1. HgAg2GeSe3S (space group #8), hole-type charge carriers: r2SCAN + spin-orbit coupling (remark: The undoped crystal's own electrons and holes change the coefficient by 10 μV/K or more up to 10¹⁹ per cm³ at 600 K and up to 10²⁰ at 900 K, and the second set's often at heavier doping and lower temperature too. Those values, of which some even have their sign reversed, hang on the gap, and on giving electrons and holes the same relaxation time. r2SCAN usually makes a gap too narrow. HSE06 gives these bands a gap of 0.82 eV) thermopower S with 1e+18 carriers/cm³ at 300 K 476 μV K⁻¹, thermopower S with 1e+19 carriers/cm³ at 300 K 288 μV K⁻¹, thermopower S with 1e+20 carriers/cm³ at 300 K 148 μV K⁻¹, thermopower S with 1e+21 carriers/cm³ at 300 K 73 μV K⁻¹
2. Zr2TiNi3PdAs4 (space group Pm), holes: r2SCAN + spin-orbit coupling (remark: The undoped crystal's own electrons and holes change the coefficient by 10 μV/K or more up to 10²⁰ per cm³ at 300 K, up to 10²¹ at 600 K and up to 10²¹ at 900 K, and the second set's often at heavier doping and lower temperature too. Those values, of which some even have their sign reversed, hang on the overlap, and on giving electrons and holes the same relaxation time. r2SCAN can close a real gap. HSE06 gives these bands no gap) thermopower S with 1e+18 carriers/cm³ at 300 K -3 μV K⁻¹, thermopower S with 1e+19 carriers/cm³ at 300 K -3 μV K⁻¹, thermopower S with 1e+20 carriers/cm³ at 300 K 5 μV K⁻¹, thermopower S with 1e+21 carriers/cm³ at 300 K 34 μV K⁻¹
3. SrBi2Ta2O9 (space group Cmc21), holes: HSE06 + spin-orbit coupling thermopower S with 1e+18 carriers/cm³ at 300 K 728 μV K⁻¹, thermopower S with 1e+19 carriers/cm³ at 300 K 530 μV K⁻¹, thermopower S with 1e+20 carriers/cm³ at 300 K 337 μV K⁻¹, thermopower S with 1e+21 carriers/cm³ at 300 K 162 μV K⁻¹
4. Y2VO4(AsO4) (space group I-4m2), electrons: HSE06 + spin-orbit coupling thermopower S with 1e+18 carriers/cm³ at 300 K -584 μV K⁻¹, thermopower S with 1e+19 carriers/cm³ at 300 K -386 μV K⁻¹, thermopower S with 1e+20 carriers/cm³ at 300 K -198 μV K⁻¹, thermopower S with 1e+21 carriers/cm³ at 300 K -58 μV K⁻¹
5. AuCuS4 (space group #13), n-type conduction: r2SCAN + spin-orbit coupling (remark: The undoped crystal's own electrons and holes change the coefficient by 10 μV/K or more up to 10¹⁸ per cm³ at 300 K, up to 10¹⁹ at 600 K and up to 10²⁰ at 900 K, and the second set's often at heavier doping and lower temperature too. Those values hang on the gap, and on giving electrons and holes the same relaxation time. r2SCAN usually makes a gap too narrow. HSE06 gives these bands a gap of 0.71 eV) thermopower S with 1e+18 carriers/cm³ at 300 K -365 μV K⁻¹, thermopower S with 1e+19 carriers/cm³ at 300 K -282 μV K⁻¹, thermopower S with 1e+20 carriers/cm³ at 300 K -167 μV K⁻¹, thermopower S with 1e+21 carriers/cm³ at 300 K -54 μV K⁻¹
6. BiZnBa2P (space group #11), hole-type charge carriers: r2SCAN + spin-orbit coupling (remark: The undoped crystal's own electrons and holes change the coefficient by 10 μV/K or more up to 10¹⁸ per cm³ at 600 K and up to 10¹⁹ at 900 K, and the second set's often at heavier doping and lower temperature too. Those values hang on the gap, and on giving electrons and holes the same relaxation time. r2SCAN usually makes a gap too narrow. HSE06 gives these bands a gap of 0.64 eV) thermopower S with 1e+18 carriers/cm³ at 300 K 348 μV K⁻¹, thermopower S with 1e+19 carriers/cm³ at 300 K 169 μV K⁻¹, thermopower S with 1e+20 carriers/cm³ at 300 K 63 μV K⁻¹
7. tetragonal WBaO4, hole-type charge carriers: r2SCAN + spin-orbit coupling (remark: The holes are so heavy that they may hop rather than move in bands, which the calculation assumes) thermopower S with 1e+18 carriers/cm³ at 300 K 744 μV K⁻¹, thermopower S with 1e+19 carriers/cm³ at 300 K 546 μV K⁻¹, thermopower S with 1e+20 carriers/cm³ at 300 K 353 μV K⁻¹, thermopower S with 1e+21 carriers/cm³ at 300 K 180 μV K⁻¹
8. NH4NaPO3F·H2O (space group #7), hole-type charge carriers: r2SCAN + spin-orbit coupling (remark: The holes are so heavy that they may hop rather than move in bands, which the calculation assumes) thermopower S with 1e+18 carriers/cm³ at 300 K 786 μV K⁻¹, thermopower S with 1e+19 carriers/cm³ at 300 K 588 μV K⁻¹, thermopower S with 1e+20 carriers/cm³ at 300 K 389 μV K⁻¹, thermopower S with 1e+21 carriers/cm³ at 300 K 190 μV K⁻¹
9. PbAgEr (space group #189), n-type conduction: HSE06 thermopower S with 1e+18 carriers/cm³ at 300 K -11 μV K⁻¹, thermopower S with 1e+19 carriers/cm³ at 300 K -11 μV K⁻¹, thermopower S with 1e+20 carriers/cm³ at 300 K -12 μV K⁻¹, thermopower S with 1e+21 carriers/cm³ at 300 K -4 μV K⁻¹
10. Zr4Sr3BaO12 (space group #6), n-type conduction: r2SCAN + spin-orbit coupling thermopower S with 1e+18 carriers/cm³ at 300 K -498 μV K⁻¹, thermopower S with 1e+19 carriers/cm³ at 300 K -305 μV K⁻¹, thermopower S with 1e+20 carriers/cm³ at 300 K -151 μV K⁻¹, thermopower S with 1e+21 carriers/cm³ at 300 K -62 μV K⁻¹
11. PbReO4Cl (space group Pmn21), holes: r2SCAN + spin-orbit coupling thermopower S with 1e+18 carriers/cm³ at 300 K 665 μV K⁻¹, thermopower S with 1e+19 carriers/cm³ at 300 K 467 μV K⁻¹, thermopower S with 1e+20 carriers/cm³ at 300 K 272 μV K⁻¹, thermopower S with 1e+21 carriers/cm³ at 300 K 100 μV K⁻¹
12. NiMoP8 (space group #163), n-type conduction: r2SCAN + spin-orbit coupling (remark: The undoped crystal's own electrons and holes change the coefficient by 10 μV/K or more up to 10²⁰ per cm³ at 300 K, up to 10²¹ at 600 K and up to 10²¹ at 900 K, and the second set's often at heavier doping and lower temperature too. Those values, of which some even have their sign reversed, hang on the overlap, and on giving electrons and holes the same relaxation time. r2SCAN can close a real gap. HSE06 gives these bands no gap) thermopower S with 1e+18 carriers/cm³ at 300 K 10 μV K⁻¹, thermopower S with 1e+19 carriers/cm³ at 300 K 9 μV K⁻¹, thermopower S with 1e+20 carriers/cm³ at 300 K 1 μV K⁻¹, thermopower S with 1e+21 carriers/cm³ at 300 K -32 μV K⁻¹
13. Zr2O(AsO4)2 (space group C2/m), holes: r2SCAN + spin-orbit coupling thermopower S with 1e+18 carriers/cm³ at 300 K 705 μV K⁻¹, thermopower S with 1e+19 carriers/cm³ at 300 K 507 μV K⁻¹, thermopower S with 1e+20 carriers/cm³ at 300 K 309 μV K⁻¹, thermopower S with 1e+21 carriers/cm³ at 300 K 122 μV K⁻¹
14. BOS (space group #1), n-type conduction: HSE06 + spin-orbit coupling thermopower S with 1e+18 carriers/cm³ at 300 K -684 μV K⁻¹, thermopower S with 1e+19 carriers/cm³ at 300 K -486 μV K⁻¹, thermopower S with 1e+20 carriers/cm³ at 300 K -288 μV K⁻¹, thermopower S with 1e+21 carriers/cm³ at 300 K -94 μV K⁻¹
15. SrBiF7 (space group P21/m), electrons: r2SCAN + spin-orbit coupling thermopower S with 1e+18 carriers/cm³ at 300 K -483 μV K⁻¹, thermopower S with 1e+19 carriers/cm³ at 300 K -288 μV K⁻¹, thermopower S with 1e+20 carriers/cm³ at 300 K -118 μV K⁻¹, thermopower S with 1e+21 carriers/cm³ at 300 K -30 μV K⁻¹
16. NiSiTe (space group #29), hole-type charge carriers: r2SCAN + spin-orbit coupling (remark: The undoped crystal's own electrons and holes change the coefficient by 10 μV/K or more up to 10²¹ per cm³ at 300 K, up to 10²¹ at 600 K and up to 10²¹ at 900 K, and the second set's often at heavier doping and lower temperature too. Those values hang on the overlap, and on giving electrons and holes the same relaxation time. r2SCAN can close a real gap. HSE06 gives these bands no gap) thermopower S with 1e+18 carriers/cm³ at 300 K 41 μV K⁻¹, thermopower S with 1e+19 carriers/cm³ at 300 K 41 μV K⁻¹, thermopower S with 1e+20 carriers/cm³ at 300 K 44 μV K⁻¹, thermopower S with 1e+21 carriers/cm³ at 300 K 48 μV K⁻¹